Simulation summary

L12 FePt₃ (space group Pm-3m), uniaxial strain ∥ [110]: +3% / MACE-MPA-0 (machine-learned potential) (remark: not the ground state) / frequency of the lowest Γ-point optical mode (negative values denote imaginary frequencies): 103.6 cm^-1
Na₂TiCrS₄ (space group P2/m) / HSE06 hybrid DFT / frequency of the lowest Γ-point optical mode (negative values denote imaginary frequencies): -238.7 cm^-1